Computed values

Task: estimate the PET-OMat-S (machine-learned potential) result for Ni8PtFe2Mn in P4mm, tetragonal.
Answer: cell volume V (Z = 1) 138.4 Å³ and volume per atom 11.54 Å³

Q: What does r2SCAN meta-GGA give for Pd4As3Se5 in R3, rhombohedral?
A: The cell volume V (hexagonal axes) is 703.8 Å³, the number of formula units Z is 3 and the volume per atom is 19.55 Å³.

Task: estimate the DFT (PBEsol) result for Ta2SrBa3O9 in P-3m1, trigonal.
Answer: cell volume V 230.4 Å³ and number of formula units Z 1

Task: estimate the SCAN result for Zr5Al2C3 in R-3m.
Answer: cell volume V (hexagonal axes) 494.8 Å³ and number of formula units Z 3

Q: What does DFT (PBEsol) give for MnBBiO in Pmc2_1, orthorhombic?
A: The cell volume V is 135.7 Å³, the number of atoms in the cell is 8 and the volume per atom is 16.96 Å³.

Task: estimate the rev-vdW-DF2 result for bismuth oxide in Fd-3m, cubic.
Answer: cell volume V 1424 Å³, number of atoms in the cell 80 and volume per atom 17.80 Å³

Q: What does Stillinger-Weber (force field) give for Zn5S3SeTe in Imm2?
A: The cell volume V is 445.1 Å³ and the number of formula units Z is 2.

Task: estimate the DFT (PBE) result for GaCo3Ti2 in P6_3/mmc, hexagonal.
Answer: cell volume V 154.2 Å³, number of formula units Z 2 and volume per atom 12.85 Å³

Task: estimate the PET-OMat-S (machine-learned potential) result for TlSe-type In0.5Ga0.5Se.
Answer: cell volume V 428.9 Å³ and number of atoms in the cell 16

Q: What does HSE06+D3(BJ) give for AgHS in Aem2 (remark: doubtful: it relaxed to a cell whose proportions differ from the given one's by over 8%)?
A: The cell volume V (12 atoms) is 212.8 Å³.

Task: estimate the HSE06 hybrid DFT result for ZnMg5 in Pmma, orthorhombic.
Answer: cell volume V 258.3 Å³ and number of formula units Z 2

Task: estimate the r²SCAN+rVV10 result for lead(IV) sulfide in P6_3mc, hexagonal.
Answer: cell volume V (6 atoms) 145.5 Å³ and volume per atom 24.25 Å³

Task: estimate the r²SCAN+rVV10 result for Y2Pt2Te5 in R-3.
Answer: cell volume V (hexagonal axes, Z = 24) 6569 Å³

Q: What does r²SCAN+rVV10 give for IrRuSe4 in Pmn2_1, orthorhombic?
A: The cell volume V is 682.9 Å³ and the number of atoms in the cell is 36.

Task: estimate the optB86b-vdW result for SrCd6Zn2Ag2 in Amm2.
Answer: cell volume V 478.0 Å³ and number of atoms in the cell 22

Task: estimate the r2SCAN meta-GGA result for Mg5Rh6Sb in Immm.
Answer: cell volume V (24 atoms) 359.3 Å³

Task: estimate the MACE-MPA-0 (machine-learned potential) result for ZrFe2SrO6 in P4/mmm, tetragonal.
Answer: cell volume V 116.1 Å³ and number of atoms in the cell 10

Q: What does r2SCAN meta-GGA give for VCrCd2O6 in P2_1/c, monoclinic?
A: The cell volume V (Z = 2) is 209.6 Å³ and the volume per atom is 10.48 Å³.

Q: What does DFT (PBEsol) give for rock-salt tin telluride?
A: The cell volume V (8 atoms) is 247.9 Å³ and the volume per atom is 30.99 Å³.

Task: estimate the DFT (PBEsol) result for GaPtNb in F-43m, cubic.
Answer: cell volume V 215.1 Å³ and number of formula units Z 4

Task: estimate the SevenNet-0 (machine-learned potential) result for NiAuRb2F6 in Fm-3m, cubic.
Answer: cell volume V 644.2 Å³, number of formula units Z 4 and volume per atom 16.11 Å³

Q: What does r²SCAN+rVV10 give for LaTlSiSe4 in P2_1, monoclinic?
A: The cell volume V is 397.2 Å³ and the number of formula units Z is 2.

Task: estimate the DFT (PBEsol) result for Ag2NaBr2I in P3m1, trigonal.
Answer: cell volume V (6 atoms) 153.1 Å³

Q: What does MS1 give for Al4In3P4As3 in R3m, rhombohedral?
A: The cell volume V (hexagonal axes, Z = 3) is 1006 Å³.

Q: What does DFT-LDA give for ordered Sn0.5Ge0.5 in F-43m, cubic?
A: The cell volume V is 218.1 Å³, the number of atoms in the cell is 8 and the volume per atom is 27.26 Å³.

Q: What does SCAN give for SnPdPtMg in Pmmm, orthorhombic?
A: The cell volume V is 65.48 Å³ and the number of formula units Z is 1.

Q: What does r2SCAN meta-GGA give for brownmillerite GaMnSr2O5?
A: The cell volume V (36 atoms) is 479.2 Å³.

Q: What does r2SCAN meta-GGA give for K2ZnZrSeS3 in Cm?
A: The cell volume V (16 atoms) is 387.8 Å³ and the volume per atom is 24.24 Å³.

Q: What does DFT (PBEsol) give for GeWO5 in Amm2, orthorhombic?
A: The cell volume V is 173.6 Å³ and the number of formula units Z is 2.

Task: estimate the HSE06+D3 result for Sb2SnTe3Se2 in P1, triclinic.
Answer: cell volume V (Z = 1) 297.6 Å³

Task: estimate the r²SCAN+D3(BJ) result for Ta2Sn2Se7Te in Pm, monoclinic.
Answer: cell volume V 299.9 Å³ and number of formula units Z 1

Q: What does r2SCAN meta-GGA give for RuMn3 in Fm-3m, cubic?
A: The cell volume V (Z = 4) is 224.0 Å³.